DFT results

Task: estimate the r2SCAN+U result for MnLaBaO₄ (I4mm, #107).
Answer: local magnetic moment on Mn 3.43 Bohr magnetons

Q: What does DFT-r2SCAN give for CrWY₂Si₂C (Cm, #8)?
A: The local magnetic moment on W is -0.10 Bohr magnetons, the local magnetic moment on Cr is 0.96 Bohr magnetons and the local magnetic moment on C is -0.06 Bohr magnetons.

Task: estimate the DFT-r2SCAN result for CrHfP (P6̄2m, #189).
Answer: local magnetic moment on Hf -0.15 Bohr magnetons and local magnetic moment on Cr 2.21 Bohr magnetons

Task: estimate the r2SCAN+U+rVV10 result for MnTlGe₂Br₈ (P1̄, #2).
Answer: local magnetic moment on Mn 3.99 Bohr magnetons

Task: estimate the r2SCAN+U result for CrIn₂LiF₆ (Fm3̄m, #225).
Answer: local magnetic moment on Cr 2.42 Bohr magnetons

Task: estimate the DFT-r2SCAN result for Ac6TcO12 (R-3).
Answer: local magnetic moment on Tc 0.57 Bohr magnetons

Q: What does r2SCAN+U give for Tl3PuF7 (Cm)?
A: The local magnetic moment on Pu is 3.51 Bohr magnetons.

Q: What does DFT-r2SCAN give for Pt₂Pd₉Rh (P4/mmm, #123)?
A: The local magnetic moment on Rh is 1.27 Bohr magnetons and the local magnetic moment on Pt is 0.37 Bohr magnetons.

Task: estimate the DFT-r2SCAN result for SrAg2CuF6 (P21/c).
Answer: local magnetic moment on Cu 0.78 Bohr magnetons

Q: What does DFT-r2SCAN give for MoPaBaO₆ (P3̄1c, #163)?
A: The local magnetic moment on Pa is 0.08 Bohr magnetons and the local magnetic moment on Mo is 0.50 Bohr magnetons.

Q: What does r2SCAN+rVV10 give for CsNiPu2Se4 (Cmcm)?
A: The local magnetic moment on Ni is -0.93 Bohr magnetons and the local magnetic moment on Pu is 4.82 Bohr magnetons.

Q: What does r2SCAN+rVV10 give for CrLa₆Ge₂Se₁₄ (P1, #1)?
A: The local magnetic moment on Cr is 3.50 Bohr magnetons.

Task: estimate the r2SCAN+U result for NpNi₂Ba₃O₉ (P3̄m1, #164).
Answer: local magnetic moment on Ni 1.36 Bohr magnetons and local magnetic moment on Np 1.05 Bohr magnetons

Q: What does DFT-r2SCAN give for Cu₇SrF₁₂ (Im3̄, #204)?
A: The local magnetic moment on F is 0.04 Bohr magnetons.

Q: What does DFT-r2SCAN give for Eu₂Cs₅F₁₃ (C2/m, #12)?
A: The local magnetic moment on Eu is 5.49 Bohr magnetons.

Task: estimate the r2SCAN+rVV10 result for ScY₃Sb₂ (Ibam, #72).
Answer: local magnetic moment on Sc 0.25 Bohr magnetons

Task: estimate the r2SCAN+rVV10 result for AgSBr₃ (P1̄, #2).
Answer: local magnetic moment on Ag -0.03 Bohr magnetons and local magnetic moment on S 0.17 Bohr magnetons

Task: estimate the DFT-r2SCAN result for Ru₅CoNb₄ (C2/m, #12).
Answer: local magnetic moment on Co 1.70 Bohr magnetons

Task: estimate the DFT-r2SCAN result for FeIr5 (Amm2).
Answer: local magnetic moment on Fe 3.17 Bohr magnetons

Q: What does r2SCAN+U give for Ni₂P₅O₁₆ (P2/c, #13)?
A: The local magnetic moment on Ni is 0.96 Bohr magnetons.

Task: estimate the r2SCAN+rVV10 result for UY₃Cs₄Se₈ (R3̄m, #166).
Answer: local magnetic moment on U 2.63 Bohr magnetons

Q: What does r2SCAN+U give for UBe₂RbCl₈ (R3̄, #148)?
A: The local magnetic moment on U is 2.73 Bohr magnetons.

Task: estimate the DFT-r2SCAN result for Ir₂FeMn (P4/mmm, #123).
Answer: local magnetic moment on Mn -3.46 Bohr magnetons, local magnetic moment on Fe 3.30 Bohr magnetons and local magnetic moment on Ir 0.44 Bohr magnetons

Task: estimate the DFT-r2SCAN result for Hf3Zr3CoGa2 (P-62m).
Answer: local magnetic moment on Hf 0.04 Bohr magnetons, local magnetic moment on Zr 0.06 Bohr magnetons and local magnetic moment on Co 0.12 Bohr magnetons